With r2SCAN + SOC, we obtain for hole carriers in proustite silver thioarsenite a thermopower at 600 K for a doping level of 1e+18 cm⁻³ of 518 μV K⁻¹, a thermopower at 600 K for a doping level of 1e+19 cm⁻³ of 321 μV K⁻¹, a thermopower at 600 K for a doping level of 1e+20 cm⁻³ of 143 μV K⁻¹ and a thermopower at 600 K for a doping level of 1e+21 cm⁻³ of 36 μV K⁻¹.
With r2SCAN+U, we obtain for FrNiInF<sub>6</sub> [Imma] an abs(m<sub>spin</sub>) on Ni (SOC) of 1.74 Bohr magnetons.
With DFT (r2SCAN), we obtain for RuRh<sub>4</sub>Pt<sub>4</sub> [I4/mmm] a 4d orbital population per Ru atom (occupied states) of 7.1, a band center ε_4d − E<sub>F</sub> of occupied Ru states of -3.35 eV, a 4d orbital population per Rh atom (occupied states) of 8.2, a band center ε_4d − E<sub>F</sub> of occupied Rh states of -3.05 eV, a 5d orbital population per Pt atom (occupied states) of 8.8 and a band center ε_5d − E<sub>F</sub> of occupied Pt states of -3.86 eV.
Calculations on tantalum hemicarbide (Ta<sub>2</sub>C) [R-3m] with r2SCAN+D3(BJ)+SOC yield a DOS within ~0.2 eV of E<sub>F</sub> of 0.481 states/eV per atom and a Fermi velocity averaged over the Fermi surface of 3.516 10⁵ m/s.
Calculations on a Mn-on-Ta substitution (Mn<sub>Ta</sub>) in Ba<sub>3</sub>TaAs<sub>3</sub>O [Pnma] with r2SCAN+rVV10, against HSE06's band edges yield a donor CTL below the CB minimum of 1.60 eV, an acceptor ionization energy of 0.91 eV and a deepest defect level measured from the nearest band edge of 0.73 eV.
With DFT (r2SCAN), we obtain for MgRh<sub>2</sub>IrO<sub>6</sub> [R3] (at a temperature of 300 K) a lattice thermal conductivity along the a axis of 23 W/mK, a κ<sub>lat</sub> (b axis) of 23 W/mK and a lattice part of the thermal conductivity along c of 20 W/mK.
Experimentally, CuGaSe2 (I-42d) has a formation enthalpy of -316.6 kJ/mol. With hybrid DFT (HSE06), we obtain for chalcopyrite CuGaSe2 [I-42d] a formation enthalpy of -0.6 eV/atom.
With DFT (r2SCAN), we obtain for Ca<sub>2</sub>Zn<sub>3</sub>Ge [Pmc2<sub>1</sub>] an imaginary part of the interband dielectric function at 0.5 eV of 28, an imaginary part of the interband dielectric function at 0.75 eV of 23, an imaginary part of the interband dielectric function at 1 eV of 17, an imaginary part of the interband dielectric function at 1.25 eV of 20, an imaginary part of the interband dielectric function at 1.5 eV of 21 and an imaginary part of the interband dielectric function at 2 eV of 24.
Calculations on HfZr<sub>2</sub>O<sub>6</sub> [P-31m] with DFT (PBEsol) yield a Debye temperature (elastic) of 556.6 K.
With DFT (PBEsol), we obtain for alpha′-Ag<sub>3</sub>In [Pm-3m] (uniaxial [111] strain of +2.4%) a DOS within ~0.2 eV of E<sub>F</sub> of 0.292 states/eV per atom, a Fermi velocity averaged over the Fermi surface of 12.43 10⁵ m/s, an E<sub>strain</sub> of 4.027 meV atom⁻¹ and an axial stress under uniaxial loading (tensile positive) of 2.814 GPa.
With hybrid DFT (HSE06), we obtain for a (001)-oriented surface of TaVO<sub>5</sub> [P4/n] (O (out of 5 O) termination above Ta, 4 O (out of 5 O) and 2 V, from the bulk band edges) a VBM depth below vacuum of 10.1 eV.
With r2SCAN+rVV10, we obtain for P-31c Ti6O(0001) on Fd-3m LuIr2(111) a work of interfacial separation of 5.95 J/m2, a shortest nearest-neighbor distance across the interface of 2.55 Å and a ΔΦ (Ti<sub>6</sub>O relative to LuIr<sub>2</sub>) of -1.06 eV.
With DFT (r2SCAN), we obtain for CaLa<sub>4</sub>Y<sub>15</sub> [P4/mmm] a magnetic moment per atom of 0.0 Bohr magnetons per atom.
Calculations on MnNbMoO<sub>6</sub> [P4<sub>2</sub>nm] with r2SCAN+U yield a largest sphere-integrated spin magnetic moment of 4.06 Bohr magnetons and an energy change from the most favourable altermagnetic order to the most favourable competing order of -19 meV per magnetic atom.
Calculations on Mg5Si2O8F2 [P21/c] with r2SCAN+rVV10 yield a modulus of rigidity of 79 GPa and a Young modulus of 197 GPa.
With r2SCAN+U, we obtain for LiCd<sub>2</sub>MoF<sub>8</sub> [Cmmm] a fully spin-polarised energy range at the top of the valence band of 2.31 eV and an E<sub>CBM</sub>(opposite spin) − E<sub>CBM</sub> of 0.15 eV.
Calculations on Si(001) contacted by Sc<sub>5</sub>Si<sub>3</sub>, with segregated Al with DFT (r2SCAN) yield a γ<sub>int</sub> of 0.77 J/m2.
Calculations on NaCe<sub>2</sub>Ag<sub>3</sub>S<sub>6</sub> [C2/m] with DFT (r2SCAN) yield a CBM effective mass of 43.00 mₑ.
With r2SCAN+D3(BJ), we obtain for Mg<sub>2</sub>YNbO<sub>6</sub> [R3] (remark: doubtful: it includes the strain energy of another functional's geometry) a formation enthalpy of -3.2 eV/atom.
Calculations on ZnO(10-10) (P6<sub>3</sub>mc) covered by CaO<sub>2</sub>(001) (I4/mmm) with r2SCAN+rVV10 yield a work of interfacial separation of 0.883 J/m2, a shortest nearest-neighbor distance across the interface of 2.36 Å and an interface dipole of -0.708 eV.
Calculations on CsScS<sub>2</sub> [R-3m] with DFT (PBEsol) yield a B<sub>0</sub> of 51 GPa.
Calculations on a (11-20)-oriented surface of Co<sub>3</sub>AgCu<sub>2</sub> [P3m1] (d<sub>slab</sub> = 3.8 Å) with hybrid DFT (HSE06) (remark: doubtful: it includes the strain energy of another functional's geometry) yield a surface energy σ of 1.3 J/m2.
Calculations on CoMnFeS4 [P4122] with DFT (r2SCAN) yield a μ_0M_s of 0.51 T and a P(E<sub>F</sub>) of -20 %.
Calculations on a (101)-oriented surface of ZrNiGa<sub>2</sub> [I4mm] (Ni termination above 3 Ga) with DFT (r2SCAN) yield a work function φ of 4.3 eV.
Measurements on unstrained MoO3 (Pnma) find a highest zone-centre phonon of 996 cm⁻¹ (298 K, b_u Mo-O1 stretch, infrared spectroscopy). Calculations on β′-molybdenum(VI) oxide (+2% equibiaxial strain in (001), other strain components zero) with DFT (PBEsol) (remark: without LO-TO splitting) yield an ω<sub>max</sub>(Γ) of 1016 cm^-1.
Calculations on La<sub>2</sub>Ir<sub>2</sub>Al [Cmce] with DFT (r2SCAN) yield a DOS at the Fermi level of 0.79 per eV per atom.
Calculations on NiPt<sub>8</sub>Au<sub>2</sub> [C2/m] with r2SCAN + SOC yield a spin contribution to the magnetization of 0.17 T.
Calculations on SrMn<sub>2</sub>(PO<sub>4</sub>)<sub>2</sub> [P-1] with r2SCAN+U yield a ⟨q<sub>Bader</sub>⟩(Sr) of 1.70 e, a ⟨q<sub>Bader</sub>⟩(Mn) of 1.59 e, a ⟨q<sub>Bader</sub>⟩(P) of 3.87 e and a ⟨q<sub>Bader</sub>⟩(O) of -1.58 e.
With DFT (r2SCAN), we obtain for LiBa4Sb3O12 [Im-3m] a Sb-site field-gradient asymmetry parameter of 0.00, a Sb quadrupolar coupling magnitude of 399 MHz and a highest nuclear quadrupole resonance frequency of antimony of 120 MHz.
With PET-OMat-S (machine-learned potential), we obtain for RhCu<sub>6</sub>Pt [P-6m2] (remark: without LO-TO splitting) an ω<sub>max</sub>(Γ) of 240 cm^-1.
Calculations on LaCoGeSi [P2<sub>1</sub>/m] with DFT (r2SCAN) yield a ⟨q<sub>Bader</sub>⟩(La) of 1.46 e, a ⟨q<sub>Bader</sub>⟩(Co) of -0.53 e, a ⟨q<sub>Bader</sub>⟩(Ge) of -0.80 e and a ⟨q<sub>Bader</sub>⟩(Si) of -0.13 e.
With DFT (LDA), we obtain for wolframite-type zinc molybdate (uniaxial [001] strain of +3%) a lowest zone-center optical phonon frequency (negative if imaginary) of 100.5 cm^-1.